{"compound": "monoclinic LiAuF4", "space_group": "#14", "method": "DFT-r2SCAN", "cell volume [Å³]": 146.2, "number of atoms in the cell": 12, "volume per atom [Å³]": 12.18}
{"compound": "TaPdZn2", "space_group": "P4/mmm", "method": "DFT-r2SCAN", "cell volume (4 atoms) [Å³]": 59.39}
{"compound": "monoclinic Ca2Ni2Ge", "space_group": "#15", "method": "DFT-r2SCAN", "cell volume (Z = 4) [Å³]": 377.4, "volume per atom [Å³]": 18.87}
{"compound": "FeGa3", "space_group": "P42/mnm", "method": "DFT-r2SCAN", "cell volume (16 atoms) [Å³]": 248.3}